Computed values

Task: estimate the r2SCAN result for B33 HfPt (Cmcm).
Answer: cell parameter a 3.379 angstrom, unit-cell parameter b 10.314 angstrom and c 4.271 angstrom

Task: estimate the PBEsol result for the Co-Pb compound Co₅Pb (Cmmm, #65) (nonmagnetic calculation).
Answer: cell parameter a 3.619 angstrom, unit-cell parameter b 10.90 angstrom, c 3.603 angstrom, crystallographic density Dx 11.73 g/cm^3 and mean NN distance 2.420 angstrom

Task: estimate the r2SCAN+D3(BJ) result for CuSn₂O₃ (copper tin oxide) (P4mm, #99) (uniaxial strain ε = -1.5% along [110]).
Answer: cell parameter a 3.779 angstrom, c 13.30 angstrom, crystallographic density Dx 6.101 g/cm^3, mean NN distance 2.071 angstrom, shortest Sn nearest-neighbour distance 2.193 angstrom and longest Sn–X distance (X = first-shell neighbor) 2.230 angstrom

Task: estimate the r2SCAN result for the Ir-Ru compound IrRu₇ (Fm3̄m, #225).
Answer: cell parameter a 7.595 angstrom, crystallographic density Dx 13.64 g/cm^3 and mean NN distance 2.685 angstrom

Task: estimate the revPBE result for Ba₄Ag₃Ge₂₀ (barium silver germanide) (Pm3̄n, #223).
Answer: cell parameter a 11.093 angstrom
Experimentally, it has a = 10.847 Å (clathrate type I, 298 K).

Task: estimate the r2SCAN result for CaSnO₃ (calcium tin oxide) (Imma, #74).
Answer: cell parameter a 5.640 angstrom, unit-cell parameter b 7.916 angstrom, c 5.608 angstrom, crystallographic density Dx 5.486 g/cm^3, mean NN distance 2.106 angstrom and mean interatomic distance between calcium and its 5 nearest neighbouring atoms 2.397 angstrom
Experiment gives CaSnO3 (perovskite type, Pnma) a density of 5.572 g/cm³ (X-ray cell volume).

Task: estimate the r2SCAN result for La2Pd2ZnCd (P-3m1).
Answer: cell parameter a 4.624 angstrom, c 15.28 angstrom, crystallographic density Dx 7.849 g/cm^3 and mean NN distance 2.864 angstrom

Q: What does r2SCAN give for the Mg-Mo-Ir compound MgMoIr₂ (P4/mmm, #123)?
A: The cell parameter a is 2.862 angstrom and the c is 7.271 angstrom.

Q: What does r2SCAN give for Al₂SSe₂ (Cc, #9)?
A: The cell parameter a is 11.65 angstrom, the unit-cell parameter b is 6.643 angstrom, the c is 7.361 angstrom, the crystallographic density Dx is 3.325 g/cm^3, the mean NN distance is 2.282 angstrom and the lattice angle β of the conventional cell is 121.2 degrees.

Q: What does r2SCAN give for the Ti_Sc defect in C15 ScNi₂ (1-in-8 replacement)?
A: The cell parameter a is 6.829 angstrom, the average nearest-neighbor distance at the 16-coordinate dopant site is 2.833 angstrom and the relative change in volume per atom is -1.120 %.

Task: estimate the r2SCAN result for LaZrNi₂Ge₂ (lanthanum zirconium nickel germanide) (P3̄m1, #164).
Answer: cell parameter a 4.189 angstrom, c 7.258 angstrom, crystallographic density Dx 7.419 g/cm^3 and mean NN distance 2.611 angstrom

Task: estimate the r2SCAN result for the Au_Pd defect in Ta-Pd compound Ta₃Pd (Pm3̄n, #223) (1-in-8 replacement).
Answer: cell parameter a 5.170 angstrom, average nearest-neighbor distance at the 12-coordinate dopant site 2.907 angstrom and relative change in volume per atom 0.331 %

Task: estimate the r2SCAN result for the Ba-Zn-Ga-Al compound BaZnGa₂Al (I4̄m2, #119) (uniaxial strain ε = +1% along [001]).
Answer: cell parameter a 4.438 angstrom, c 11.26 angstrom, crystallographic density Dx 5.528 g/cm^3, mean NN distance 2.811 angstrom, shortest Al nearest-neighbour distance 2.660 angstrom and longest Al–X distance (X = first-shell neighbor) 2.660 angstrom

Task: estimate the r2SCAN result for the Te_S defect (site 1 of 3) in wurtzstannite Cu₂ZnSnS₄ (1-in-16 replacement).
Answer: cell parameter a 7.655 angstrom, unit-cell parameter b 6.678 angstrom, c 6.357 angstrom, average nearest-neighbor distance at the 4-coordinate dopant site 2.600 angstrom and relative change in volume per atom 2.432 %

Task: estimate the HSE06 result for KFeO₆Br (P312, #149) (under 5 GPa pressure).
Answer: cell parameter a 4.794 angstrom, c 5.721 angstrom, crystallographic density Dx 3.950 g/cm^3 and mean NN distance 1.868 angstrom

Task: estimate the PBEsol result for Sc3CoCu2 (P2/m).
Answer: cell parameter a 4.520 angstrom, unit-cell parameter b 3.134 angstrom, c 7.083 angstrom, crystallographic density Dx 5.599 g/cm^3, mean NN distance 2.695 angstrom and mean interatomic distance between cobalt and its 8 nearest neighbouring atoms 2.701 angstrom